First-principles data

DFT-r2SCAN predicts that monoclinic Nb2O12Y5 (space group C2/m) has a conventional cell volume (38 atoms) of 509.5 Å³ and a volume per atom of 13.41 Å³.

DFT-PBEsol gives trigonal Co2O (space group P-31m) a conventional cell volume (9 atoms) of 89.15 Å³ and a volume per atom of 9.905 Å³.

DFT-r2SCAN gives Ni2Al (space group I4/mmm) a conventional cell volume (Z = 2) of 67.53 Å³ and a volume per atom of 11.25 Å³.

DFT-PBE gives SnGe2Pb2 (space group R3m) a conventional cell volume (hexagonal axes) of 1020 Å³ and a number of formula units Z of 6.

r2SCAN+rVV10 predicts that C12H16N3O2 (space group C2/c) has a conventional cell volume of 1122 Å³ and a number of atoms in the cell of 132.

AM05 gives tetragonal AlMn2Zn (space group P4/mmm) a conventional cell volume of 50.67 Å³, a number of formula units Z of 1 and a volume per atom of 12.67 Å³.

DFT-PBEsol predicts that orthorhombic CdSeTe3Zn3 (space group Amm2) has a conventional cell volume of 448.8 Å³, a number of formula units Z of 2 and a volume per atom of 28.05 Å³.

DFT-r2SCAN predicts that tetragonal H3Li3Pd2 (space group I4/mmm) has a conventional cell volume (Z = 2) of 158.1 Å³.

DFT-r2SCAN predicts that monoclinic Ga2Hf2Rh (space group C2/m) has a conventional cell volume of 352.2 Å³, a number of formula units Z of 4 and a volume per atom of 17.61 Å³.

DFT-r2SCAN gives orthorhombic CsH2Tl (space group Cmcm) a conventional cell volume of 435.7 Å³ and a number of formula units Z of 4.

DFT-r2SCAN predicts that monoclinic As2BaIn4 (space group C2/m) has a conventional cell volume of 400.6 Å³ and a number of atoms in the cell of 14.

PET-MAD-S 1.6 (machine-learned potential) gives orthorhombic CdHgPb2Sn4Te8 (space group Fmmm) a conventional cell volume of 2052 Å³ and a number of formula units Z of 4.

DFT-r2SCAN predicts that tetragonal CeF2O2Tl2 (space group I4/mmm) has a conventional cell volume (Z = 2) of 275.8 Å³.

r2SCAN+rVV10 predicts that La5In3 (space group I4/mcm) has a conventional cell volume of 1038 Å³ and a number of atoms in the cell of 32.

r2SCAN+SOC predicts that orthorhombic AgCuSnY2 (space group Amm2) has a conventional cell volume of 224.9 Å³, a number of formula units Z of 2 and a volume per atom of 22.49 Å³.

DFT-r2SCAN gives orthorhombic In2NbO8V (space group Amm2) a conventional cell volume (24 atoms) of 340.4 Å³.